Computed values

Hf2TiRh (P4/mmm, No. 123)
functional: r2SCAN meta-GGA
plasma frequency ωp: 3.50 eV
square root of the mean-square Fermi velocity: 4.29 ×10⁵ m/s
figure of merit ρ0λ: 18.9 ×10⁻¹⁶ Ω m²
minimum plasma energy ħω_p: 3.10 eV
maximum plasma energy ħω_p: 4.18 eV
electrical resistivity times electron mean free path (ρ·λ) for transport along the best axis: 15.1 ×10⁻¹⁶ Ω m²

Pd2Pt6In (P42/mnm, No. 136)
functional: r2SCAN meta-GGA
plasma frequency ωp: 4.52 eV
square root of the mean-square Fermi velocity: 3.49 ×10⁵ m/s
figure of merit ρ0λ: 9.99 ×10⁻¹⁶ Ω m²
minimum plasma energy ħω_p: 4.45 eV
maximum plasma energy ħω_p: 4.56 eV
electrical resistivity times electron mean free path (ρ·λ) for transport along the best axis: 9.63 ×10⁻¹⁶ Ω m²

Tb3Co2Ge4 (C2/m)
functional: r2SCAN meta-GGA
plasma frequency ωp: 2.17 eV
square root of the mean-square Fermi velocity: 2.74 ×10⁵ m/s
figure of merit ρ0λ: 31.2 ×10⁻¹⁶ Ω m²
minimum plasma energy ħω_p: 1.67 eV
maximum plasma energy ħω_p: 2.53 eV
electrical resistivity times electron mean free path (ρ·λ) for transport along the best axis: 24.0 ×10⁻¹⁶ Ω m²

CaRh2Ga2 (P4/nmm, No. 129)
functional: r2SCAN meta-GGA
plasma frequency ωp: 3.75 eV
square root of the mean-square Fermi velocity: 5.40 ×10⁵ m/s
figure of merit ρ0λ: 19.5 ×10⁻¹⁶ Ω m²
minimum plasma energy ħω_p: 2.77 eV
maximum plasma energy ħω_p: 4.16 eV
electrical resistivity times electron mean free path (ρ·λ) for transport along the best axis: 16.1 ×10⁻¹⁶ Ω m²

Ti4C2P (Cmcm, No. 63)
functional: r2SCAN meta-GGA
plasma frequency ωp: 2.74 eV
square root of the mean-square Fermi velocity: 3.10 ×10⁵ m/s
figure of merit ρ0λ: 21.6 ×10⁻¹⁶ Ω m²
minimum plasma energy ħω_p: 2.29 eV
maximum plasma energy ħω_p: 3.31 eV
electrical resistivity times electron mean free path (ρ·λ) for transport along the best axis: 15.0 ×10⁻¹⁶ Ω m²

GaSn (Pmmn, No. 59)
functional: r2SCAN meta-GGA
plasma frequency ωp: 8.53 eV
square root of the mean-square Fermi velocity: 12.6 ×10⁵ m/s
figure of merit ρ0λ: 9.08 ×10⁻¹⁶ Ω m²
minimum plasma energy ħω_p: 5.40 eV
maximum plasma energy ħω_p: 10.53 eV
electrical resistivity times electron mean free path (ρ·λ) for transport along the best axis: 6.50 ×10⁻¹⁶ Ω m²

Y5SiSe5 (C2/m, No. 12)
functional: r2SCAN+rVV10
plasma frequency ωp: 2.85 eV
square root of the mean-square Fermi velocity: 6.34 ×10⁵ m/s
figure of merit ρ0λ: 39.1 ×10⁻¹⁶ Ω m²
minimum plasma energy ħω_p: 2.56 eV
maximum plasma energy ħω_p: 3.22 eV
electrical resistivity times electron mean free path (ρ·λ) for transport along the best axis: 31.3 ×10⁻¹⁶ Ω m²

Ba2Pd2Au (C2/m, No. 12)
functional: r2SCAN meta-GGA
plasma frequency ωp: 2.27 eV
square root of the mean-square Fermi velocity: 4.38 ×10⁵ m/s
figure of merit ρ0λ: 44.8 ×10⁻¹⁶ Ω m²
minimum plasma energy ħω_p: 1.72 eV
maximum plasma energy ħω_p: 2.57 eV
electrical resistivity times electron mean free path (ρ·λ) for transport along the best axis: 35.5 ×10⁻¹⁶ Ω m²

Y3RuGe3 (C2/m, No. 12)
functional: r2SCAN meta-GGA
plasma frequency ωp: 2.32 eV
square root of the mean-square Fermi velocity: 3.27 ×10⁵ m/s
figure of merit ρ0λ: 31.3 ×10⁻¹⁶ Ω m²
minimum plasma energy ħω_p: 2.13 eV
maximum plasma energy ħω_p: 2.67 eV
electrical resistivity times electron mean free path (ρ·λ) for transport along the best axis: 24.8 ×10⁻¹⁶ Ω m²

La2Rh3Si (R-3m, No. 166)
functional: r2SCAN meta-GGA
plasma frequency ωp: 4.52 eV
square root of the mean-square Fermi velocity: 5.68 ×10⁵ m/s
figure of merit ρ0λ: 14.1 ×10⁻¹⁶ Ω m²
minimum plasma energy ħω_p: 4.03 eV
maximum plasma energy ħω_p: 5.36 eV
electrical resistivity times electron mean free path (ρ·λ) for transport along the best axis: 10.7 ×10⁻¹⁶ Ω m²

InAl2B28 (P1, No. 1)
functional: r2SCAN meta-GGA
plasma frequency ωp: 0.94 eV
square root of the mean-square Fermi velocity: 2.23 ×10⁵ m/s
figure of merit ρ0λ: 139 ×10⁻¹⁶ Ω m²
minimum plasma energy ħω_p: 0.64 eV
maximum plasma energy ħω_p: 1.12 eV
electrical resistivity times electron mean free path (ρ·λ) for transport along the best axis: 104 ×10⁻¹⁶ Ω m²

MgGa5O8 (F-43m, No. 216)
functional: r2SCAN meta-GGA
plasma frequency ωp: 2.84 eV
square root of the mean-square Fermi velocity: 6.11 ×10⁵ m/s
figure of merit ρ0λ: 38.2 ×10⁻¹⁶ Ω m²